Calculations on tetragonal Na6PbO5 (#107) with GGA-PBE yield a unit-cell volume of 345.0 Å³, a number of atoms in the cell of 24 and a volume per atom of 14.37 Å³.
Calculations on V3Rh2 (I4/mmm) with GGA-PBEsol yield a unit-cell volume of 132.2 Å³, a number of atoms in the cell of 10 and a volume per atom of 13.22 Å³.
Calculations on rock-salt TiN (#225) with LDA yield a unit-cell volume (8 atoms) of 72.79 Å³.
With PBE+D3, we obtain for α-NaAlO2 (#166) a unit-cell volume (hexagonal axes, 12 atoms) of 114.0 Å³.
With GGA-PBE, we obtain for tetragonal Zr4CoAu (#97) a unit-cell volume of 237.5 Å³ and a number of formula units Z of 2.
With LDA, we obtain for trigonal Pb3P2As4Cl4 (#156) a unit-cell volume (13 atoms) of 313.0 Å³.
With PET-MAD-S 1.6 (machine-learned potential), we obtain for orthorhombic NbWV2Si4 (#25) (remark: doubtful: it relaxed to a cell whose proportions differ from the given one's by over 8%) a unit-cell volume (Z = 1) of 112.4 Å³ and a volume per atom of 14.05 Å³.
With HSE, we obtain for monoclinic Ba2ZnSi2O7 (#15) a unit-cell volume of 719.0 Å³, a number of atoms in the cell of 48 and a volume per atom of 14.98 Å³.
With vdW-DF-cx, we obtain for NbMo2WS8 (P-6m2) a unit-cell volume (Z = 1) of 215.0 Å³ and a volume per atom of 17.91 Å³.
Calculations on fct FePt with MACE-MPA-0 (machine-learned potential) yield a unit-cell volume (Z = 1) of 28.16 Å³.
With r²SCAN, we obtain for Na4FeH6 (P4/mnc) a unit-cell volume of 271.0 Å³ and a number of formula units Z of 2.
With PET-OMat-S (machine-learned potential), we obtain for orthorhombic Gd2Ni2Si5Ge (#38) a unit-cell volume of 329.3 Å³ and a number of atoms in the cell of 20.